* SrIr2In9 in P6/mmm: r²SCAN convex hull distance ΔE_hull 8 meV atom⁻¹, cohesive energy per atom 3.48 eV per atom, DOS at the Fermi level 0.18 per eV per atom, bare Sommerfeld coefficient 5.2 mJ/(mol K²), volumetric mass density 8.51 g cm⁻³, SOC-corrected formation energy -0.340 eV per atom